Computed values

formula  space group  theory  result
Sr2VF6  P2_1/c  r2SCAN+U  electrons per atom (filled shells, V 3d) 3.4; band centre from the valence band top (filled shells, V 3d) -1.02 eV; electrons per atom (filled shells, F 2p) 5.7; band centre from the valence band top (filled shells, F 2p) -6.03 eV
Ni2InO4  Fd-3m  r2SCAN+U  electrons per atom (filled shells, O 2p) 5.0; band centre from the Fermi level (filled shells, O 2p) -3.47 eV
Ca2Ge(PO4)2·2H2O  P-1  r²SCAN  electrons per atom (filled shells, Ge 4s) 1.9; band centre from the valence band top (filled shells, Ge 4s) -4.91 eV; electrons per atom (filled shells, Ge 4p) 1.0; band centre from the valence band top (filled shells, Ge 4p) -5.13 eV; electrons per atom (filled shells, H 1s) 0.4; band centre from the valence band top (filled shells, H 1s) -8.26 eV
Eu2AlSbO7  Imma  r²SCAN  electrons per atom (filled shells, Eu 5d) 1.1; band centre from the valence band top (filled shells, Eu 5d) -3.47 eV; electrons per atom (filled shells, Eu 4f) 6.2; band centre from the valence band top (filled shells, Eu 4f) -1.22 eV; electrons per atom (filled shells, Al 3p) 0.7; band centre from the valence band top (filled shells, Al 3p) -3.91 eV
LaRhPtSb2  P4/nmm  r²SCAN  electrons per atom (filled shells, Rh 4d) 8.4; band centre from the Fermi level (filled shells, Rh 4d) -2.60 eV; electrons per atom (filled shells, Sb 5s) 1.6; band centre from the Fermi level (filled shells, Sb 5s) -10.11 eV; electrons per atom (filled shells, Sb 5p) 3.3; band centre from the Fermi level (filled shells, Sb 5p) -4.03 eV
CaPtGeSi2  I4mm  r²SCAN  electrons per atom (filled shells, Si 3p) 2.8; band centre from the Fermi level (filled shells, Si 3p) -4.26 eV
Ni5AgGa4  P4/mmm  r²SCAN  electrons per atom (filled shells, Ni 3d) 8.9; band centre from the Fermi level (filled shells, Ni 3d) -2.00 eV; electrons per atom (filled shells, Ag 4d) 9.8; band centre from the Fermi level (filled shells, Ag 4d) -4.88 eV; electrons per atom (filled shells, Ga 4s) 1.1; band centre from the Fermi level (filled shells, Ga 4s) -7.80 eV
Cs3PCl7  P4/mbm  r2SCAN+rVV10  electrons per atom (filled shells, Cs 5p) 6.0; band centre from the valence band top (filled shells, Cs 5p) -7.41 eV; electrons per atom (filled shells, P 3p) 2.4; electrons per atom (filled shells, Cl 3p) 5.5; band centre from the valence band top (filled shells, Cl 3p) -2.73 eV
La3YCu2  Pmc2_1  r²SCAN  electrons per atom (filled shells, Cu 3d) 9.6; band centre from the Fermi level (filled shells, Cu 3d) -3.21 eV
LiMoSb2O8  Cmmm  r2SCAN+U  electrons per atom (filled shells, Mo 4d) 3.5; band centre from the valence band top (filled shells, Mo 4d) -4.92 eV; electrons per atom (filled shells, Sb 5s) 0.7; band centre from the valence band top (filled shells, Sb 5s) -9.64 eV; electrons per atom (filled shells, Sb 5p) 1.0; band centre from the valence band top (filled shells, Sb 5p) -6.21 eV
Sr2Bi3V3O14  P-1  r²SCAN  electrons per atom (filled shells, Bi 6s) 1.7; band centre from the valence band top (filled shells, Bi 6s) -7.78 eV; electrons per atom (filled shells, Bi 6p) 1.3; band centre from the valence band top (filled shells, Bi 6p) -3.41 eV; electrons per atom (filled shells, V 3d) 3.0; band centre from the valence band top (filled shells, V 3d) -3.22 eV
BaLu2Se4  Pnma  r2SCAN+rVV10  electrons per atom (filled shells, Ba 5p) 6.0; band centre from the valence band top (filled shells, Ba 5p) -12.54 eV; electrons per atom (filled shells, Lu 5d) 1.8; electrons per atom (filled shells, Lu 4f) 14; band centre from the valence band top (filled shells, Lu 4f) -4.37 eV; electrons per atom (filled shells, Se 4p) 4.9
C14H14CdN4S2  P21/c  r2SCAN+rVV10  electrons per atom (filled shells, H 1s) 0.7; band centre from the valence band top (filled shells, H 1s) -5.34 eV; electrons per atom (filled shells, S 3p) 4.4; band centre from the valence band top (filled shells, S 3p) -1.79 eV
Tb4HfAl15  R-3m  r²SCAN  electrons per atom (filled shells, Tb 5d) 2.8; band centre from the Fermi level (filled shells, Tb 5d) -2.58 eV; electrons per atom (filled shells, Hf 5d) 3.3; band centre from the Fermi level (filled shells, Hf 5d) -2.53 eV; electrons per atom (filled shells, Al 3p) 2.0; band centre from the Fermi level (filled shells, Al 3p) -3.45 eV
K2NaGeF8  P-1  r²SCAN  electrons per atom (filled shells, F 2p) 5.6; band centre from the valence band top (filled shells, F 2p) -1.38 eV